DFT results

- rhombohedral Si4As7N (R3, #146): HSE06 formation energy from the elements 0.13 eV/atom
- tetragonal Hf2CuIn intermetallic (I4/mmm, #139): r²SCAN interband contribution to ε2 at 3 eV 14, interband contribution to ε2 at 5 eV 10